Calculated properties

Ti12Nb6Ir (R-3)
functional: r²SCAN
interband part of Im ε(ω) at a photon energy of 3 eV: 18
interband part of Im ε(ω) at a photon energy of 5 eV: 9.5

tetragonal Au₂FePd (P4/mmm)
functional: r²SCAN
interband part of Im ε(ω) at a photon energy of 3 eV: 12
interband part of Im ε(ω) at a photon energy of 5 eV: 5.6

tetragonal In₁₁Mg (P4/mmm)
functional: r²SCAN
interband part of Im ε(ω) at a photon energy of 0.5 eV: 181
interband part of Im ε(ω) at a photon energy of 0.75 eV: 84
interband part of Im ε(ω) at a photon energy of 1 eV: 67
interband part of Im ε(ω) at a photon energy of 1.25 eV: 44
interband part of Im ε(ω) at a photon energy of 1.5 eV: 34
interband part of Im ε(ω) at a photon energy of 2 eV: 14

tetragonal Co₂HfMg (P4/mmm)
functional: r²SCAN
interband part of Im ε(ω) at a photon energy of 0.5 eV: 13
interband part of Im ε(ω) at a photon energy of 0.75 eV: 12
interband part of Im ε(ω) at a photon energy of 1 eV: 15
interband part of Im ε(ω) at a photon energy of 1.25 eV: 20
interband part of Im ε(ω) at a photon energy of 1.5 eV: 26
interband part of Im ε(ω) at a photon energy of 2 eV: 24

Ca5MgGa4 (P4/mmm)
functional: r²SCAN
interband part of Im ε(ω) at a photon energy of 3 eV: 7.2
interband part of Im ε(ω) at a photon energy of 5 eV: 3.9

orthorhombic Au₂In₄La (Pnma)
functional: r²SCAN
interband part of Im ε(ω) at a photon energy of 3 eV: 17
interband part of Im ε(ω) at a photon energy of 5 eV: 4.9

trigonal Cu₂LaNaP₂ (P-3m1)
functional: r²SCAN
interband part of Im ε(ω) at a photon energy of 0.5 eV: 0.96
interband part of Im ε(ω) at a photon energy of 0.75 eV: 1.0
interband part of Im ε(ω) at a photon energy of 1 eV: 3.4
interband part of Im ε(ω) at a photon energy of 1.25 eV: 4.7
interband part of Im ε(ω) at a photon energy of 1.5 eV: 8.1
interband part of Im ε(ω) at a photon energy of 2 eV: 15

orthorhombic ordered Mg₀.₅Zn₀.₅Ga₇ (Cmmm)
functional: r²SCAN
interband part of Im ε(ω) at a photon energy of 0.5 eV: 264
interband part of Im ε(ω) at a photon energy of 0.75 eV: 138
interband part of Im ε(ω) at a photon energy of 1 eV: 108
interband part of Im ε(ω) at a photon energy of 1.25 eV: 72
interband part of Im ε(ω) at a photon energy of 1.5 eV: 41
interband part of Im ε(ω) at a photon energy of 2 eV: 17